Cd2LaPt [Cmcm] / DFT (r2SCAN) / formation energy -0.76 eV per atom